Calculated properties

cubic Y2O3 [Ia-3], Ge on Y's site next to interstitial H by PBE0 -> metastable (2-/3-) thermodynamic transition level above the valence band edge 5.91 eV
HfZrO4 (hafnium zirconium oxide) [Pc], complex of hafnium-site magnesium and hafnium-site silicon, alloy in an ordered configuration by DFT-r2SCAN (remark: the host may rearrange around Mg_Hf–Si_Hf(0)) -> metastable acceptor ionization energy (0/-) 1.04 eV